Simulation summary

Crystal & Symmetry & System & Method & Remark & Result \\
\hline
InGaBi2 & I-42d & - & r²SCAN+rVV10 & - & bulk modulus K 41 GPa \\
Al$_{4}$S$_{7}$Sr & C2/c & -2% uniaxial strain along [010] & r2SCAN & without LO-TO splitting & ω$_{max}$(Γ) 530 cm⁻¹ \\